Computed values

Crystal & Space group & Theory & max. phonon frequency [cm^-1] & Highest zone-center longitudinal optical phonon frequency [cm^-1] & Mean phonon frequency [cm^-1] & Debye temperature from the mean phonon frequency [K] & Largest phonon band gap [cm^-1] & Energy of zero-point lattice vibrations [meV/atom] \\
\hline
Mg5VO6 & C2/m & r2SCAN+U & 685 & 685 & 390 & 749 & 0 & 72.6 \\